Computed values

## Ta3SCl7 (Cm)
r2SCAN+rVV10 results
distance to the convex hull: 0.0 meV per atom
atomization energy per atom: 4.96 eV per atom
crystal density: 5.68 g/cm3
formation energy per atom including spin-orbit coupling: -1.568 eV per atom

## PuO(OH) (P2_1/m)
r2SCAN meta-GGA results
distance to the convex hull: 123 meV per atom
atomization energy per atom: 5.38 eV per atom
crystal density: 9.24 g/cm3
formation energy per atom including spin-orbit coupling: -2.543 eV per atom

## TeSeO4 (Pmmn)
r2SCAN+rVV10 results
distance to the convex hull: 94 meV per atom
atomization energy per atom: 3.62 eV per atom
crystal density: 4.84 g/cm3
formation energy per atom including spin-orbit coupling: -0.845 eV per atom
experiment: TeSeO4 (Cc): density = 4.927 g/cm³ (X-ray diffraction)

## CaGe3Br8 (R-3m)
r2SCAN+rVV10 results
distance to the convex hull: 14 meV per atom
atomization energy per atom: 3.17 eV per atom
crystal density: 4.14 g/cm3

## C20H18Br2O4 (P-1)
r2SCAN+rVV10 results
distance to the convex hull: 208 meV per atom
atomization energy per atom: 4.97 eV per atom
crystal density: 1.77 g/cm3

## C7H8MnN4O3 (P-1)
r2SCAN+rVV10 results
distance to the convex hull: 212 meV per atom
atomization energy per atom: 4.88 eV per atom
crystal density: 1.95 g/cm3

## SrBi3CuS6 (Pmc2_1)
r2SCAN meta-GGA results
distance to the convex hull: 2 meV per atom
atomization energy per atom: 3.53 eV per atom
crystal density: 6.11 g/cm3
formation energy per atom including spin-orbit coupling: -0.695 eV per atom

## Ni2CoBr6 (C2/m)
r2SCAN+U+rVV10 results
distance to the convex hull: 1 meV per atom
crystal density: 5.04 g/cm3

## Na2PbVCl8 (P2/m)
r2SCAN+U+rVV10 results
distance to the convex hull: 62 meV per atom
crystal density: 3.25 g/cm3
formation energy per atom including spin-orbit coupling: -1.477 eV per atom

## BaSrCu3CmO7 (Pmm2)
r2SCAN meta-GGA results
remark: One compound that might be among its lowest competing phases, Ba8Sr2Cu15Cm5O35 (structure by analogy, space group Pmm2, with 65 atoms in its primitive cell), went uncalculated, so the energy above the hull may be too low
distance to the convex hull: 21 meV per atom

## Fe2P2O7 (C2/m)
r2SCAN+U results
distance to the convex hull: 8 meV per atom
crystal density: 3.88 g/cm3

## CrTaO4 (Pbcn)
r2SCAN+U results
distance to the convex hull: 83 meV per atom
crystal density: 7.62 g/cm3
formation energy per atom including spin-orbit coupling: -2.789 eV per atom

## KSn4(PO4)3 (R3c)
r2SCAN meta-GGA results
distance to the convex hull: 0.0 meV per atom
atomization energy per atom: 5.00 eV per atom
crystal density: 3.87 g/cm3
formation energy per atom including spin-orbit coupling: -2.084 eV per atom
experiment: density = 3.999 g/cm³ (X-ray density, X-ray diffraction)

## CaLaPuO6 (P-31c)
r2SCAN meta-GGA results
distance to the convex hull: 45 meV per atom
atomization energy per atom: 5.94 eV per atom
crystal density: 6.14 g/cm3
formation energy per atom including spin-orbit coupling: -3.089 eV per atom

## SrNiOsO6 (P312)
r2SCAN+U results
distance to the convex hull: 29 meV per atom
crystal density: 5.87 g/cm3
formation energy per atom including spin-orbit coupling: -1.658 eV per atom

## SrThI6 (C2/c)
r2SCAN+rVV10 results
distance to the convex hull: 21 meV per atom
atomization energy per atom: 3.71 eV per atom
crystal density: 4.75 g/cm3
formation energy per atom including spin-orbit coupling: -1.569 eV per atom

## K2SiSeS2 (C2/m)
r2SCAN+rVV10 results
distance to the convex hull: 0.0 meV per atom
atomization energy per atom: 3.84 eV per atom
crystal density: 2.50 g/cm3

## KPdPaSe3 (Cmcm)
r2SCAN+rVV10 results
distance to the convex hull: 0.0 meV per atom
atomization energy per atom: 4.80 eV per atom
crystal density: 6.65 g/cm3
formation energy per atom including spin-orbit coupling: -1.414 eV per atom

## LiTiSn(PO4)3 (R3c)
r2SCAN meta-GGA results
distance to the convex hull: 7 meV per atom
atomization energy per atom: 5.50 eV per atom
crystal density: 3.37 g/cm3
formation energy per atom including spin-orbit coupling: -2.510 eV per atom

## Rb2BaFeO4 (I-4)
r2SCAN+U results
distance to the convex hull: 68 meV per atom
crystal density: 4.51 g/cm3

## Tl2ThSnTe4 (P2/m)
r2SCAN+rVV10 results
distance to the convex hull: 10 meV per atom
atomization energy per atom: 3.82 eV per atom
crystal density: 7.38 g/cm3
formation energy per atom including spin-orbit coupling: -0.719 eV per atom

## CsNa2Cd2F7 (I4/mmm)
r2SCAN meta-GGA results
distance to the convex hull: 21 meV per atom
atomization energy per atom: 3.65 eV per atom
crystal density: 4.71 g/cm3

## TeSe2 (R-3m)
r2SCAN+rVV10 results
distance to the convex hull: 19 meV per atom
atomization energy per atom: 2.63 eV per atom
crystal density: 5.64 g/cm3
formation energy per atom including spin-orbit coupling: 0.016 eV per atom

## Nb3TeAt7 (P3m1)
r2SCAN+rVV10 results
distance to the convex hull: 0.0 meV per atom
crystal density: 8.23 g/cm3
formation energy per atom including spin-orbit coupling: -0.331 eV per atom
DOS at the Fermi level (SOC included): 0.07 per eV per atom

## C14H20N6O8S2Zn (P-1)
r2SCAN+rVV10 results
distance to the convex hull: 219 meV per atom
atomization energy per atom: 4.60 eV per atom
crystal density: 1.78 g/cm3

## Ag3SbSe3 (P2_1/c)
r2SCAN meta-GGA results
distance to the convex hull: 0.0 meV per atom
atomization energy per atom: 2.87 eV per atom
crystal density: 6.57 g/cm3
formation energy per atom including spin-orbit coupling: -0.190 eV per atom

## Y2Cu2O2TeSe (P4mm)
r2SCAN meta-GGA results
distance to the convex hull: 67 meV per atom
atomization energy per atom: 5.41 eV per atom
crystal density: 6.46 g/cm3
formation energy per atom including spin-orbit coupling: -2.095 eV per atom

## Na2PdTe2 (Cmc2_1)
r2SCAN+rVV10 results
distance to the convex hull: 29 meV per atom
atomization energy per atom: 3.13 eV per atom
crystal density: 5.04 g/cm3
formation energy per atom including spin-orbit coupling: -0.775 eV per atom

## Li3Ho2BiSe6 (C2/m)
r2SCAN meta-GGA results
remark: 4f levels left out
distance to the convex hull: 5 meV per atom
crystal density: 6.12 g/cm3
formation energy per atom including spin-orbit coupling: -1.551 eV per atom

## BaBe2N2 (I4/mcm)
r2SCAN meta-GGA results
distance to the convex hull: 0.0 meV per atom
atomization energy per atom: 4.99 eV per atom
crystal density: 4.53 g/cm3

## K2Sc2TeS6 (C2/m)
r2SCAN+rVV10 results
distance to the convex hull: 6 meV per atom
atomization energy per atom: 4.33 eV per atom
crystal density: 2.93 g/cm3
formation energy per atom including spin-orbit coupling: -1.489 eV per atom

## RbGe2VCl8 (P-1)
r2SCAN+U+rVV10 results
distance to the convex hull: 52 meV per atom
crystal density: 3.02 g/cm3